[WC] diamond-cubic Ge [Fd-3m, no. 227]: unit cell volume = 182.9 Å³, number of atoms in the cell = 8, volume per atom = 22.86 Å³
[DFT (PBE)] orthorhombic Sr2SBr2 [Ibam, no. 72]: unit cell volume = 732.2 Å³, number of atoms in the cell = 20
[DFT (PBEsol)] trigonal MgZnSe2 [P3m1, no. 156]: unit cell volume (4 atoms) = 97.12 Å³
[r2SCAN meta-GGA] Cu2GaAlS4 [I-4]: unit cell volume (16 atoms) = 295.2 Å³, volume per atom = 18.45 Å³
[r2SCAN meta-GGA] tetragonal FePd3 [I4/mmm, no. 139]: unit cell volume (8 atoms) = 115.3 Å³
[r2SCAN+rVV10] K4Tl2S5 [P-1]: unit cell volume (Z = 2) = 643.7 Å³
[r2SCAN meta-GGA] zinc-blende CdTe: unit cell volume (Z = 4) = 281.5 Å³, volume per atom = 35.19 Å³
[r2SCAN+D3(BJ)-ATM] Cs4AuCuAs2 [C2/m]: unit cell volume = 558.9 Å³, number of atoms in the cell = 16
[rev-vdW-DF2] orthorhombic Cu2ZnSiS2Se2 [Fmm2, no. 42]: unit cell volume = 631.0 Å³, number of atoms in the cell = 32, volume per atom = 19.72 Å³
[r2SCAN meta-GGA] orthorhombic K2AgAu [Amm2, no. 38]: unit cell volume (8 atoms) = 269.0 Å³
[SevenNet-0 (machine-learned potential)] tetragonal CaLu2AlO [P4/mmm, no. 123]: unit cell volume (5 atoms) = 100.3 Å³, volume per atom = 20.06 Å³
[PET-OMat-S (machine-learned potential)] orthorhombic GaAl3P3As [Pmm2, no. 25]: unit cell volume (8 atoms) = 172.1 Å³
[r2SCAN meta-GGA] Zr2Pd2Sn [P4/mbm]: unit cell volume = 193.2 Å³, number of atoms in the cell = 10
[optB88-vdW] hexagonal Cu5Si [P-62m, no. 189]: unit cell volume (6 atoms) = 72.37 Å³
[r2SCAN+rVV10] orthorhombic Hf3PdN [Cmcm, no. 63]: unit cell volume (Z = 4) = 325.6 Å³
[r2SCAN meta-GGA] SnSe [Pmn21]: unit cell volume (Z = 6) = 349.7 Å³, volume per atom = 29.14 Å³